Calculated properties

Formula  Space group  Case  Method  Computed E_gap [eV]  experiment
Mo4Co2NiRu  #25  -  DFT-HSE06  0.00  -
SrPd2GeSi  #129  -  DFT-HSE06  0.00  -
PuSn2F8  #12  -  DFT-HSE06  2.00  -
alpha-quartz SiO2  #154  shear strain of +6.75% between the [1-100] and [0001] directions  EV93  6.28  unstrained SiO2 (quartz, P3121): band gap = 9.0 eV (approximate)
AlSBr  C2/m  -  HSE06+D3(BJ)  4.31  -
SrMg5Se6  #12  -  DFT (LDA)  2.04  -
Li2ZnHfO4  #119  -  DFT-HSE06  4.48  -
C2H7CeO8S  P-1  -  DFT-HSE06  4.49  -
CsPb2NpCl8  #2  -  DFT-HSE06  2.86  -
C4H2N2O4  P21/c  -  HSE06+D3(BJ)  3.83  -
C18H12Cl4  P21/c  -  DFT-HSE06  2.29  -
ZnS  P3m1  -  DFT-HSE06  3.41  ZnS (cubic, F-43m): band gap = 3.68 eV (298 K)
Cd4HgSTe4  R3m  (11-20) surface, 9.0 Å film  DFT-HSE06  1.93  -
Ca2RuCuO6  R3  -  DFT-PBEsol  0.00  -
InAlSb2  P3m1  -2.25% biaxial strain in the (0001) plane  r2SCAN0  1.91  -
InSnP14  Pnma  -  DFT-HSE06  0.00  -